Crystal	Space group	Functional	Remark	Result
chalcopyrite MgGeP<sub>2</sub>	-	r2SCAN + SOC	-	S<sub>undoped</sub>(900 K) -222 μV K⁻¹
Ba<sub>2</sub>CaSnTe<sub>4</sub>	No. 10	r2SCAN + SOC	-	intrinsic thermopower along the most conductive direction at 900 K -649 μV K⁻¹; thermopower S at 900 K (undoped, direction of second-highest electrical conductivity) -592 μV K⁻¹; thermoelectric power of the undoped crystal along its least conducting principal axis at 900 K -776 μV K⁻¹
BiTe<sub>2</sub>	No. 12	HSE06 + SOC	-	intrinsic thermopower along the most conductive direction at 300 K -138 μV K⁻¹; intrinsic thermopower along the most conductive direction at 600 K -81 μV K⁻¹; intrinsic thermopower along the most conductive direction at 900 K -46 μV K⁻¹; thermopower S at 300 K (undoped, direction of second-highest electrical conductivity) 122 μV K⁻¹; thermopower S at 600 K (undoped, direction of second-highest electrical conductivity) 91 μV K⁻¹; thermopower S at 900 K (undoped, direction of second-highest electrical conductivity) 88 μV K⁻¹
Ca<sub>2</sub>CuZn<sub>2</sub>P<sub>3</sub>	No. 194	HSE06 + SOC	-	intrinsic Seebeck coefficient along the a axis at 600 K 243 μV K⁻¹; intrinsic Seebeck coefficient along the a axis at 900 K 159 μV K⁻¹
LuIrSi	No. 62	HSE06 + SOC	-	intrinsic Seebeck coefficient along the a axis at 300 K -35 μV K⁻¹; intrinsic Seebeck coefficient along the a axis at 600 K -62 μV K⁻¹; intrinsic Seebeck coefficient along the a axis at 900 K -77 μV K⁻¹; intrinsic Seebeck coefficient along the b axis at 300 K -16 μV K⁻¹; intrinsic Seebeck coefficient along the b axis at 600 K -29 μV K⁻¹; intrinsic Seebeck coefficient along the b axis at 900 K -35 μV K⁻¹
LiSmCu<sub>2</sub>P<sub>2</sub>	No. 164	DFT-HSE06	-	intrinsic Seebeck coefficient along the a axis at 300 K -1 μV K⁻¹; intrinsic Seebeck coefficient along the a axis at 600 K 2 μV K⁻¹; intrinsic Seebeck coefficient along the a axis at 900 K 6 μV K⁻¹; intrinsic c-axis thermopower at 300 K -21 μV K⁻¹; intrinsic c-axis thermopower at 600 K -37 μV K⁻¹; intrinsic c-axis thermopower at 900 K -45 μV K⁻¹
CdSbP	No. 5	HSE06 + SOC	-	S<sub>undoped</sub>(600 K) 104 μV K⁻¹; S<sub>undoped</sub>(900 K) 30 μV K⁻¹
defect chalcopyrite HgGa<sub>2</sub>Se<sub>4</sub>	No. 82	HSE06 + SOC	-	S<sub>undoped</sub>(900 K) -728 μV K⁻¹
Ca4Sb2S	I-42d	HSE06 + SOC	-	S<sub>undoped</sub>(900 K) 416 μV K⁻¹
AgAuF4	I4/mcm	r2SCAN + SOC	The undoped crystal's own electrons and holes change the coefficient by 10 μV/K or more up to 10¹⁹ per cm³ at 900 K, and the second set's often at heavier doping and lower temperature too. Those values hang on the gap, and on giving electrons and holes the same relaxation time. r2SCAN usually makes a gap too narrow. HSE06 gives these bands a gap of 2.66 eV; The holes are so heavy that they may hop rather than move in bands, which the calculation assumes	S<sub>undoped</sub>(600 K) -643 μV K⁻¹; S<sub>undoped</sub>(900 K) -456 μV K⁻¹
BiCuSe2	Pnma	r2SCAN + SOC	The undoped crystal's own electrons and holes change the coefficient by 10 μV/K or more up to 10¹⁹ per cm³ at 600 K and up to 10²⁰ at 900 K, and the second set's often at heavier doping and lower temperature too. Those values, of which some even have their sign reversed, hang on the gap, and on giving electrons and holes the same relaxation time. r2SCAN usually makes a gap too narrow	S<sub>undoped</sub>(300 K) -382 μV K⁻¹; S<sub>undoped</sub>(600 K) -212 μV K⁻¹; S<sub>undoped</sub>(900 K) -137 μV K⁻¹
TlC<sub>3</sub>H<sub>2</sub>Se	No. 2	HSE06 + SOC	-	S<sub>undoped</sub>(900 K) -112 μV K⁻¹
Ca<sub>3</sub>SiO	No. 74	r2SCAN + SOC	The undoped crystal's own electrons and holes change the coefficient by 10 μV/K or more up to 10¹⁸ per cm³ at 600 K and up to 10¹⁹ at 900 K, and the second set's often at heavier doping and lower temperature too. Those values hang on the gap, and on giving electrons and holes the same relaxation time. r2SCAN usually makes a gap too narrow. HSE06 gives these bands a gap of 0.58 eV	intrinsic Seebeck coefficient along the a axis at 300 K -91 μV K⁻¹; intrinsic Seebeck coefficient along the a axis at 600 K 2 μV K⁻¹; intrinsic Seebeck coefficient along the a axis at 900 K 28 μV K⁻¹; intrinsic Seebeck coefficient along the b axis at 300 K 37 μV K⁻¹; intrinsic Seebeck coefficient along the b axis at 600 K 66 μV K⁻¹; intrinsic Seebeck coefficient along the b axis at 900 K 70 μV K⁻¹
KCuHfS<sub>3</sub>	No. 63	HSE06 + SOC	-	intrinsic Seebeck coefficient along the a axis at 900 K -186 μV K⁻¹; intrinsic c-axis thermopower at 900 K 843 μV K⁻¹
rutile PtO<sub>2</sub>	-	r2SCAN + SOC	The undoped crystal's own electrons and holes change the coefficient by 10 μV/K or more up to 10²¹ per cm³ at 300 K, up to 10²¹ at 600 K and up to 10²¹ at 900 K, and the second set's often at heavier doping and lower temperature too. Those values, of which some even have their sign reversed, hang on the overlap, and on giving electrons and holes the same relaxation time. r2SCAN can close a real gap. HSE06 gives these bands a gap of 0.74 eV	S<sub>undoped</sub>(300 K) -30 μV K⁻¹; S<sub>undoped</sub>(600 K) -45 μV K⁻¹; S<sub>undoped</sub>(900 K) -56 μV K⁻¹
AuSn<sub>2</sub>As<sub>3</sub>	No. 9	HSE06 + SOC	-	S<sub>undoped</sub>(300 K) -12 μV K⁻¹; S<sub>undoped</sub>(600 K) -35 μV K⁻¹; S<sub>undoped</sub>(900 K) -47 μV K⁻¹